First-principles data

With derived from diffusion Monte Carlo on cohesion (with LDA's fixed nodes, against r2SCAN+rVV10), we obtain for Ca2Si [Fm-3m] a downward DMC correction to the cohesive energy of 0.37 eV atom⁻¹.
With derived from diffusion Monte Carlo on cohesion (with LDA's fixed nodes, against r2SCAN), we obtain for Ba2SbI [Fm-3m] a downward DMC correction to the cohesive energy of 0.01 eV atom⁻¹.